Calculated properties

crystal, space group, method, result
NdTaSbO, "P4/nmm, No. 129", DFT (PBEsol), volume of the unit cell 155.7 Å³; number of atoms in the cell 8
RbCuAu2S2, "C2/m, No. 12", r2SCAN+rVV10, volume of the unit cell 302.9 Å³; number of formula units Z 2; volume per atom 25.24 Å³
cubic perovskite SrTiO3, -, PET-MAD-S 1.6 (machine-learned potential), conventional cell volume (5 atoms) 59.58 Å³
WS2, "R-3m, No. 166", rev-vdW-DF2, volume of the unit cell (hexagonal axes) 159.3 Å³; number of formula units Z 3
CaY2CrO6, R-3, revPBE, unit cell volume (hexagonal axes) 397.4 Å³; number of atoms in the cell 30
Ca4AsS2Cl, "I4/mmm, No. 139", PET-MAD-S 1.6 (machine-learned potential), unit cell volume (16 atoms) 391.1 Å³
W5Mo4, I4/mmm, DFT (PBEsol), conventional cell volume 280.1 Å³; number of formula units Z 2
InAlP2, "P3m1, No. 156", DFT-LDA, unit cell volume 89.38 Å³; number of formula units Z 1